Calculated properties

* monoclinic YAu3Ga2 intermetallic (space group C2/m): DFT (r2SCAN) unit cell volume 454.1 Å³, number of formula units Z 4, volume per atom 18.92 Å³
* Fe9O10 (space group P-1): r2SCAN+U unit cell volume (19 atoms) 201.6 Å³, volume per atom 10.61 Å³
* rhombohedral BaRuAs2 (barium ruthenium arsenide) (space group R-3m): SevenNet-0 (machine-learned potential) (remark: doubtful: it relaxed to a cell whose proportions differ from the given one's by over 8%) unit cell volume (hexagonal axes, Z = 3) 277.3 Å³
* tetragonal ZrV intermetallic (space group P4/nmm): SOGGA unit-cell volume 69.71 Å³, number of formula units Z 2
* monoclinic PtZn4Ag4 intermetallic (space group Cm): DFT-PBEsol volume of the conventional unit cell 273.9 Å³, number of formula units Z 2
* hexagonal BaCu2Al intermetallic (space group P6_3/mmc): r2SCAN+D3(BJ)-ATM cell volume (Z = 2) 180.8 Å³
* monoclinic WMoCl6 (tungsten molybdenum chloride) (space group C2): r2SCAN+U+rVV10 unit-cell volume (16 atoms) 387.4 Å³
* orthorhombic LuCo2Ge2 (lutetium cobalt germanide) (space group Fmmm): DFT-PBEsol unit-cell volume (20 atoms) 296.3 Å³, volume per atom 14.81 Å³
* tetragonal Sr2CoGa2O7 (strontium cobalt gallium oxide) (space group P-42_1m): hybrid DFT (HSE06) cell volume (Z = 2) 353.3 Å³
* cubic LiAg2AlF6 (lithium silver aluminum fluoride) (space group Fm-3m): DFT (r2SCAN) unit cell volume 442.8 Å³, number of formula units Z 4
* NiCu2In4 (space group R-3m): hybrid DFT (HSE06) cell volume V (hexagonal axes) 411.5 Å³, number of atoms in the cell 21
* hexagonal Ag12Al5In intermetallic (space group P-62m): MACE-MPA-0 (machine-learned potential) unit cell volume 312.3 Å³, number of formula units Z 1, volume per atom 17.35 Å³
* CaAgBi (space group Pnma): DFT (r2SCAN) unit cell volume 319.2 Å³, number of atoms in the cell 12
* orthorhombic V5Ge4 (vanadium germanide) (space group P2_12_12_1): DFT (r2SCAN) unit cell volume 530.3 Å³, number of atoms in the cell 36, volume per atom 14.73 Å³
* rhombohedral Hf2Zr2C3As (space group R-3m): DFT-PBEsol cell volume (hexagonal axes, 24 atoms) 338.7 Å³
* Al5P2As3 (space group R3m): DFT-PBEsol volume of the unit cell (hexagonal axes) 657.2 Å³, number of formula units Z 3